AgCu8 [R-3, no. 148], (0001) face, 18.8 Å film by GGA-PBEsol => γ_surf 1.7 J m⁻²
Mg2NiCuGe2 [Ibam, no. 72] by r2SCAN meta-GGA => Ni 3d projected DOS at the Fermi level (states/eV per Ni atom) 0.80, Cu 3d projected DOS at the Fermi level (states/eV per Cu atom) 0.13, Ge 4s projected DOS at the Fermi level (states/eV per Ge atom) 0.043, Ge 4p projected DOS at the Fermi level (states/eV per Ge atom) 0.62